V3CoRu2 [Cmmm]
functional: DFT-r2SCAN
unit cell volume: 311.8 Å³
number of atoms in the cell: 24

SrSn5 [Immm]
functional: DFT-r2SCAN
volume of the conventional unit cell (Z = 2): 355.0 Å³

Zn8SeTe7 [P3m1]
functional: r²SCAN+rVV10
unit cell volume: 438.5 Å³
number of formula units Z: 1
volume per atom: 27.41 Å³

MnCo5Ga2 [I4/mmm]
functional: DFT-PBEsol
unit cell volume: 181.7 Å³
number of atoms in the cell: 16

ordered Ta0.25Nb0.75Ru [Cmmm]
functional: DFT-PBEsol
conventional cell volume: 247.2 Å³
number of atoms in the cell: 16

Pt4CoAl3 [P3m1]
functional: PET-OMat-S (machine-learned potential)
volume of the unit cell: 117.3 Å³
number of atoms in the cell: 8

ordered Sn0.25Ge0.75Te [Pm-3m]
functional: DFT (LDA)
cell volume V (8 atoms): 213.0 Å³
volume per atom: 26.63 Å³

Mg3AuAl3Si2 [P-62m]
functional: rVV10
cell volume V (Z = 1): 162.5 Å³